Crystal & Symmetry & Functional & Long-wave birefringence by independent particles & Long-wave refractive index by independent particles \\
\hline
arsenic dioxide & C2/c & r²SCAN with independent particles and G0W0's gap, at long wavelengths & 0.160 & 2.13 \\
BeNaAs & P63/mmc & r²SCAN+rVV10 with independent particles and HSE06's gap, at long wavelengths & 0.292 & 2.68 \\
CuK5As2 & P63/mmc & r²SCAN+rVV10 with independent particles and HSE06's gap, at long wavelengths & 0.481 & 2.41 \\
B4P4N4Se3 & P3 & r²SCAN with independent particles and HSE06's gap, at long wavelengths & 0.031 & 1.88 \\
RbNaBr6 & P2/m & r²SCAN with independent particles and HSE06's gap, at long wavelengths & 0.638 & 2.01 \\
Si10N13 & P-6 & r²SCAN+rVV10 with independent particles and HSE06's gap, at long wavelengths & 0.007 & 2.01 \\
InK5B6O12 & C2 & r²SCAN with independent particles and HSE06's gap, at long wavelengths & 0.091 & 1.64 \\
Br2ClF & P21/m & r²SCAN+rVV10 with independent particles and HSE06's gap, at long wavelengths & 0.845 & 2.07 \\